Computed values

compound & space group & method & λ⟨ω²⟩ (r2SCAN) [meV²] & logarithmically averaged phonon energy ħω_log [meV] \\
\hline
Zr2CuSi4 & Cmcm & r2SCAN & 269 & 26.8 \\